First-principles data

r2SCAN gives Al5 Fe6 V1 in P2/m an enthalpy of formation of -0.19 eV per atom.
PBEsol predicts that TiNbGe in I4/mmm has an enthalpy of formation of -0.58 eV per atom.
r2SCAN predicts that GaSb3As4 in P-3m1 has an enthalpy of formation of 0.13 eV per atom.
r2SCAN+rVV10 predicts that Mg1 O4 Zn3 in Pmn21 has an enthalpy of formation of -1.98 eV per atom.
PBEsol predicts that Al2 Ni3 Pd1 Ti2 in P3m1 has an enthalpy of formation of -0.59 eV per atom.
r2SCAN+rVV10 predicts that B7 Mg1 in Imma has an enthalpy of formation of -0.16 eV per atom.
r2SCAN gives As2 Fe2 Na1 in I4/mmm an enthalpy of formation of -0.30 eV per atom.
r2SCAN gives Hg1 In4 Zr5 in P4/mmm an enthalpy of formation of -0.40 eV per atom.
r2SCAN predicts that Br1 Cl1 Li2 in I-42d has an enthalpy of formation of -1.95 eV per atom.
r2SCAN gives In1 O6 Rh1 V1 in P42nm an enthalpy of formation of -1.67 eV per atom.
r2SCAN gives Ga1 Mo3 O6 in P-1 (spin-restricted) an enthalpy of formation of -1.87 eV per atom.
r2SCAN predicts that ilmenite-type CuVO3 in R-3 has an enthalpy of formation of -1.96 eV per atom.
r2SCAN gives Si3 Tc2 Zn1 in P4/nmm an enthalpy of formation of -0.42 eV per atom.
r2SCAN predicts that Al17 Cr12 in I-43m has an enthalpy of formation of 0.00 eV per atom.
r2SCAN+rVV10 gives beta-Ge3N4 in P63/m an enthalpy of formation of -0.23 eV per atom. As measured, Ge3N4 (phase not stated) has a formation enthalpy of -65.3 kJ/mol, or -0.0967 eV/atom (298 K).
rVV10 gives Br2 La1 S2 Sb1 in P21/c an enthalpy of formation of -1.37 eV per atom.
r2SCAN+rVV10 gives Bi2 S6 Sm1 Tl3 in C2/m an enthalpy of formation of -0.90 eV per atom.
r2SCAN+rVV10 gives Ag1 Cl4 K1 Sr1 in P21/m an enthalpy of formation of -2.03 eV per atom.
r2SCAN+rVV10 predicts that Ge1 Mn1 Se5 Sr2 in Cmc21 has an enthalpy of formation of -1.34 eV per atom.
r2SCAN+U gives Ba1 Nb1 O8 V2 in P-3m1 an enthalpy of formation of -2.79 eV per atom.
r2SCAN+rVV10 predicts that C12H10CoN2O6 in C2/c has an enthalpy of formation of -0.45 eV per atom.
r2SCAN+rVV10 gives NbS3-I an enthalpy of formation of -0.95 eV per atom.
optB86b-vdW predicts that F48 N8 O16 Pa1 Sb7 in Immm has an enthalpy of formation of -1.80 eV per atom.
r2SCAN gives As1 Ca2 Mg1 P1 in Cmc21 an enthalpy of formation of -1.26 eV per atom.